We ran r2SCAN+rVV10 on C₁₂H₁₉Ga (space group P-1, no. 2) and found that its distance to the convex hull is 102 meV per atom, its energy of cohesion is 4.46 eV per atom and its mass per unit volume is 1.40 g/cm^3. When Ba₂CuTeO₆ (space group I4/mmm, no. 139) is calculated with r2SCAN+U, the distance to the convex hull is 7 meV per atom, the mass per unit volume is 6.85 g/cm^3 and the formation energy E_f calculated with spin–orbit coupling (SOC) is -2.082 eV per atom. We ran r2SCAN+rVV10 on CuSiO₃ (space group Pmma, no. 51) and found that its distance to the convex hull is 56 meV per atom, its energy of cohesion is 5.60 eV per atom and its mass per unit volume is 4.14 g/cm^3. We ran r2SCAN on BaMg₂(PO₄)₂ (space group R-3, no. 148) and found that its distance to the convex hull is 0.0 meV per atom, its energy of cohesion is 5.66 eV per atom and its mass per unit volume is 3.97 g/cm^3. When Hf₃Pd₃Sb₄ (space group I-43d, no. 220) is calculated with r2SCAN, the distance to the convex hull is 91 meV per atom, the energy of cohesion is 4.79 eV per atom, the mass per unit volume is 10.82 g/cm^3 and the formation energy E_f calculated with spin–orbit coupling (SOC) is -0.623 eV per atom. When YFe₂I₈ (space group C2/m, no. 12) is calculated with r2SCAN+U+rVV10, the distance to the convex hull is 151 meV per atom, the mass per unit volume is 3.91 g/cm^3 and the formation energy E_f calculated with spin–orbit coupling (SOC) is -0.661 eV per atom. When C16H13FN2O6 (space group P21) is calculated with r2SCAN+rVV10, the distance to the convex hull is 296 meV per atom, the energy of cohesion is 5.11 eV per atom and the mass per unit volume is 1.64 g/cm^3. We ran r2SCAN+rVV10 on C5H8LiNO4 (space group P1) and found that its distance to the convex hull is 85 meV per atom, its energy of cohesion is 4.69 eV per atom and its mass per unit volume is 1.66 g/cm^3. When K₃Nb₂S₁₁ (space group C2/c, no. 15) is calculated with r2SCAN+rVV10, the distance to the convex hull is 3 meV per atom, the energy of cohesion is 4.13 eV per atom and the mass per unit volume is 2.63 g/cm^3. When Cs₃Er(PO₄)₂ (space group P-3m1, no. 164) is calculated with r2SCAN (remark: 4f levels left out), the distance to the convex hull is 0.0 meV per atom and the mass per unit volume is 5.13 g/cm^3. When Tl2CdSnBr6 (space group R3) is calculated with r2SCAN+rVV10, the distance to the convex hull is 58 meV per atom, the energy of cohesion is 2.75 eV per atom, the mass per unit volume is 5.54 g/cm^3 and the formation energy E_f calculated with spin–orbit coupling (SOC) is -0.867 eV per atom. When BaBiO(AsO₄) (space group P-1, no. 2) is calculated with r2SCAN, the distance to the convex hull is 2 meV per atom, the energy of cohesion is 4.68 eV per atom, the mass per unit volume is 6.02 g/cm^3 and the formation energy E_f calculated with spin–orbit coupling (SOC) is -1.946 eV per atom. We ran r2SCAN+rVV10 on C₁₅H₁₂S₈ (space group P2₁/c, no. 14) and found that its distance to the convex hull is 180 meV per atom, its energy of cohesion is 4.74 eV per atom and its mass per unit volume is 1.68 g/cm^3. When Ba₇CuFe₆F₃₄ (space group C2/m, no. 12) is calculated with r2SCAN+U, the distance to the convex hull is 0.0 meV per atom and the mass per unit volume is 4.58 g/cm^3. We ran r2SCAN+rVV10 on C10H14CoN4O8 (space group P-1) and found that its distance to the convex hull is 157 meV per atom, its energy of cohesion is 4.80 eV per atom and its mass per unit volume is 1.89 g/cm^3. When LiGeVO₅ (space group P2₁/m, no. 11) is calculated with r2SCAN, the distance to the convex hull is 53 meV per atom, the energy of cohesion is 5.25 eV per atom and the mass per unit volume is 3.63 g/cm^3. When Sr2Pb2HoCu3O8 (space group P21/c) is calculated with r2SCAN (remark: 4f levels left out), the distance to the convex hull is 7 meV per atom, the mass per unit volume is 7.81 g/cm^3, the total mag. moment w/o 4f contribution is 0.00 μB per formula unit and the formation energy E_f calculated with spin–orbit coupling (SOC) is -1.916 eV per atom. We ran r2SCAN+rVV10 on C₁₁H₁₄O₂S (space group P2₁, no. 4) and found that its distance to the convex hull is 177 meV per atom, its energy of cohesion is 4.68 eV per atom and its mass per unit volume is 1.43 g/cm^3. When BaTh₂NpN₅ (space group Immm, no. 71) is calculated with r2SCAN, the distance to the convex hull is 22 meV per atom, the energy of cohesion is 6.25 eV per atom, the mass per unit volume is 9.53 g/cm^3 and the formation energy E_f calculated with spin–orbit coupling (SOC) is -1.574 eV per atom. When Ag₃UBr₂F₆ (space group C2/m, no. 12) is calculated with r2SCAN+U, the distance to the convex hull is 28 meV per atom and the mass per unit volume is 5.66 g/cm^3. When RbGeAt₃ (space group P2₁/m, no. 11) is calculated with r2SCAN+rVV10, the distance to the convex hull is 33 meV per atom, the mass per unit volume is 6.03 g/cm^3 and the formation energy E_f calculated with spin–orbit coupling (SOC) is -0.589 eV per atom. We ran r2SCAN on MgSn₂O₂(PO₄)₂ (space group Fdd2, no. 43) and found that its distance to the convex hull is 93 meV per atom, its energy of cohesion is 5.12 eV per atom, its mass per unit volume is 4.34 g/cm^3 and its formation energy E_f calculated with spin–orbit coupling (SOC) is -2.226 eV per atom. When Pr2NiO4 (space group Cmce) is calculated with r2SCAN+U (remark: 4f levels left out), the distance to the convex hull is 11 meV per atom, the mass per unit volume is 7.19 g/cm^3 and the total mag. moment w/o 4f contribution is 0.00 μB per formula unit. We ran r2SCAN+U on RbMn₂PuBr₈ (space group P-3, no. 147) and found that its distance to the convex hull is 75 meV per atom and its mass per unit volume is 4.23 g/cm^3. When K₂Tl₃GaBr₆ (space group C2/m, no. 12) is calculated with r2SCAN+rVV10, the distance to the convex hull is 63 meV per atom, the energy of cohesion is 2.93 eV per atom, the mass per unit volume is 4.96 g/cm^3 and the formation energy E_f calculated with spin–orbit coupling (SOC) is -1.148 eV per atom. We ran r2SCAN on Y₉Mg₄Pt (space group P6₃/mmc, no. 194) and found that its distance to the convex hull is 0.0 meV per atom, its energy of cohesion is 3.83 eV per atom, its mass per unit volume is 4.48 g/cm^3 and its formation energy E_f calculated with spin–orbit coupling (SOC) is -0.289 eV per atom. When K₂PbCl₄F₂ (space group C2/m, no. 12) is calculated with r2SCAN+rVV10, the distance to the convex hull is 25 meV per atom, the energy of cohesion is 3.26 eV per atom, the mass per unit volume is 3.54 g/cm^3 and the formation energy E_f calculated with spin–orbit coupling (SOC) is -1.902 eV per atom. We ran r2SCAN+rVV10 on RbTl₂CaCl₅ (space group Immm, no. 71) and found that its distance to the convex hull is 66 meV per atom, its energy of cohesion is 3.53 eV per atom, its mass per unit volume is 4.05 g/cm^3 and its formation energy E_f calculated with spin–orbit coupling (SOC) is -1.902 eV per atom. We ran r2SCAN+rVV10 on ordered Cd₀.₂₅Zn₀.₇₅Se (space group Amm2, no. 38) and found that its distance to the convex hull is 19 meV per atom, its energy of cohesion is 2.93 eV per atom and its mass per unit volume is 5.43 g/cm^3. We ran r2SCAN+rVV10 on NaP2Po (space group P21/m) and found that its distance to the convex hull is 21 meV per atom, its energy of cohesion is 3.02 eV per atom, its mass per unit volume is 4.68 g/cm^3 and its formation energy E_f calculated with spin–orbit coupling (SOC) is -0.329 eV per atom. When Fe-1212 (Sr₂YCu₂FeO₇) (space group Ima2, no. 46) is calculated with r2SCAN+U, the distance to the convex hull is 7 meV per atom and the mass per unit volume is 5.49 g/cm^3. We ran r2SCAN on Ca₄Bi₆O₁₃ (space group Amm2, no. 38) and found that its distance to the convex hull is 4 meV per atom, its energy of cohesion is 4.55 eV per atom, its mass per unit volume is 7.19 g/cm^3 and its formation energy E_f calculated with spin–orbit coupling (SOC) is -1.885 eV per atom.